DFT results

Crystal  Symmetry  System  Method  Remark  Result
Fr2NaUCl6  Fm-3m  -  r²SCAN+U  -  energy above the convex hull 0.0 meV per atom; mass density 4.55 g/cm^3
calcium lead selenide (Ca3PbSe4)  Cmmm  -  r²SCAN+rVV10  -  Ca–Se nearest-neighbor distance 2.94 Å; Pb–Se nearest-neighbor distance 3.04 Å
ordered Hg0.75Zn0.25Se  I-42m  -  r²SCAN+rVV10  -  electronic DOS at the Fermi energy 0.002 per eV per atom
wurtzite AlAs  P63mc  -3.6% uniaxial strain along [0001]  GGA-PBEsol  -  energy relative to the unstrained structure 12.57 meV per atom; applied uniaxial stress (σ > 0 for tension) -4.819 GPa
scandium indium gallium nitride (ScInGaN3)  P3m1  Y-for-Sc substitution (site 2 of 2), substitution level 1/6  GGA-PBEsol  -  theoretical maximum bandgap in the neighbourhood of the Fermi energy 0.859 eV; theoretical HOMO-LUMO gap 0.859 eV
NbN (10-10) [P-6m2] deposited on PbO (100) [Pbcm]  -  -  r²SCAN+rVV10  this method failed a lab check: work of separation  separation work 0.44 J/m2
CLa2Mn2Si2  C2/m  -  r²SCAN  -  bulk modulus B0 76 GPa
SrGdCuTe2Se  Cmcm  -  r²SCAN+rVV10  -  electron effective mass m* 0.54 m_0
intermetallic Sr2NiPd4Ga3  P-4m2  -  r²SCAN  -  Fermi-level DOS projected onto Sr 4d orbitals (per eV per Sr atom) 0.46; Fermi-level DOS projected onto Ni 3d orbitals (per eV per Ni atom) 1.20; Fermi-level DOS projected onto Pd 4d orbitals (per eV per Pd atom) 0.30; Fermi-level DOS projected onto Ga 4s orbitals (per eV per Ga atom) 0.055; Fermi-level DOS projected onto Ga 4p orbitals (per eV per Ga atom) 0.62
Ni5ZnSe  P4/mmm  -  HSE  -  volume per atom 12 A^3/atom
BGa5P6  Pmm2  -  PET-OMAD-S+D3(BJ) (machine-learned potential)  -  G_VRH 51.98 GPa; isotropic Young's modulus in the Voigt–Reuss–Hill (VRH) scheme 131.4 GPa; Poisson's ratio (Voigt–Reuss–Hill average) 0.264; Vickers hardness HV from an empirical formula 7.848 GPa; polycrystalline longitudinal sound velocity 6.205 km/s; vt (polycrystal) 3.514 km/s
calcium tin fluoride (CaSnF6)  Fm-3m  Sn-on-Ca antisite  HSE  further charges may be stable  transition level (2+/0) above Ev 4.29 eV; transition level (2+/0) below Ec 3.81 eV
N2Si5Sr6  Pmmn  -  r²SCAN  -  electronic DOS at the Fermi energy 0.13 per eV per atom
lithium actinium cobalt oxide (LiAc2CoO6)  I4/mmm  -  r²SCAN+U  -  electron effective mass m* 3.50 m_0
Ti4InGaC2  P-6m2  -  r²SCAN  -  plasma energy ħω_p 3.69 eV; √⟨v_F²⟩ 5.00 ×10⁵ m/s; λ × ρ0 18.4 ×10⁻¹⁶ Ω m²; minimum plasma energy ħω_p 1.67 eV; maximum plasma frequency 4.37 eV; ρ × λ (best axis) 13.4 ×10⁻¹⁶ Ω m²
DyNi12B6  R-3m  -  r²SCAN  -  electric field gradient (EFG) Vzz at boron nuclei 0.60 ×10²¹ V/m²; ηQ(B) 0.47; modulus of the boron nuclear quadrupole coupling e²Qq/h 0.586 MHz; highest B NQR frequency 0.304 MHz
intermetallic WMoCuAl5  P4/mmm  -  r²SCAN  -  unit-cell edge length a 3.754 Å; c 8.217 Å
calcium metagermanate wollastonite  -  -  r²SCAN  -  Ge–O nearest-neighbor distance 1.71 Å; Ca–O nearest-neighbor distance 2.30 Å
F2O4Pb2Se  C2/c  -  r²SCAN  -  shear modulus G 17.6 GPa; Young's modulus 48.4 GPa; Poisson coefficient 0.37; mass density 7.24 g/cm^3; K 64.2 GPa; universal elastic anisotropy (AU) 2.0
ordered CdSe0.5S0.5  P3m1  -  strained cells' levels (r²SCAN, without spin-orbit coupling)  -  valence-band deformation potential 1.8 eV
SrIr2Si2  P4/nmm  -  r²SCAN  -  5d orbital population per Ir atom (occupied states) 8.2; mean energy of the filled iridium 5d states measured from the Fermi level -3.35 eV; 3p orbital population per Si atom (occupied states) 2.8; mean energy of the filled silicon 3p states measured from the Fermi level -4.15 eV
C15H15NO3  P21  -  HSE  -  theoretical bandgap energy 5.1 eV
FeSSe  Pmn2_1  -  r²SCAN  -  maximum first-shell bond length around sulfur 2.382 Å
intermetallic Dy2Cu2In  P4/mbm  -  r²SCAN  -  modulus of the indium nuclear quadrupole coupling e²Qq/h 185 MHz; highest In NQR frequency 30.8 MHz